- cubic Nb3Ge [No. 221]: PBEsol volume of the conventional unit cell (4 atoms) 66.66 Å³